Computed values

AgCuY$_2$Se$_4$ in Cm, monoclinic | AK13 | average ε$_∞$: 6.889 | long-wavelength index of refraction (isotropic average): 2.625